Compound & Space group & System & Method & Remark & E − E(C2 order, 46% unlike pairs) [meV atom⁻¹] \\
\hline
ordered AgBS$_{1.5}$Se$_{0.5}$ & P1, no. 1 & P1 order with 40% unlike pairs & r2SCAN & doubtful: a label or description may not fit the structure that was computed & 3.441 \\